Calculated properties

SrCuSb(11-20) slab in #194, 4.5-Å-thick slab; r²SCAN; surface IP 3.9 eV
ZrAuIn(311) slab in #216, outermost layer half a layer of Au, subsurface In, from the bulk band edges; HSE; surface IP 4.6 eV
Cu2BeSiTe4 in I-42m, (001) surface, ending in half a plane of Cu over 2 Te, from the bulk band edges; HSE; surface IP 4.6 eV
Sn4Se3S in Pm, (102) surface, ending in S over Se, from the bulk band edges; HSE; surface IP 5.2 eV